Calculated properties

Crystal  Space group  Theory  Result
Ta2Pd2AlIn  P-4m2  SevenNet-l3i5 (machine-learned potential)  conventional cell volume 115.4 Å³; number of formula units Z 1
orthorhombic Na$_{3}$Ba$_{2}$CaSb$_{2}$Bi  Amm2  GGA-PBEsol  conventional cell volume 586.1 Å³; number of atoms in the cell 18
Sc2Te  Immm  r²SCAN  conventional cell volume 290.0 Å³; number of atoms in the cell 12
antifluorite Li$_{2}$Se  -  CHGNet 0.3.0 (machine-learned potential)  conventional cell volume 215.8 Å³; number of formula units Z 4
Cs2TiBr4Cl2  I4/mmm  GGA-PBEsol  conventional cell volume 578.9 Å³; number of atoms in the cell 18
hexagonal NiThSi  P6$_{3}$/mmc  r²SCAN  conventional cell volume 116.7 Å³; number of formula units Z 2
cubic Eu$_{3}$S$_{4}$  I$\bar{4}$3d  optB88-vdW  conventional cell volume 627.2 Å³; number of formula units Z 4; volume per atom 22.40 Å³
triclinic Cr$_{2}$TbBaO$_{6}$  P$\bar{1}$  PBE+U  conventional cell volume (Z = 2) 240.6 Å³; volume per atom 12.03 Å³
MnZrO3  R-3  GGA-PBEsol  conventional cell volume (hexagonal axes) 358.9 Å³; number of formula units Z 6; volume per atom 11.96 Å³
rock salt TiC  Fm$\bar{3}$m  revTPSS  conventional cell volume 80.48 Å³; number of formula units Z 4
hexagonal CuRh  P$\bar{6}$m2  GGA-PBEsol  conventional cell volume (Z = 1) 25.43 Å³; volume per atom 12.72 Å³
K3HfS3  C2/m  r2SCAN+rVV10  conventional cell volume (Z = 4) 831.9 Å³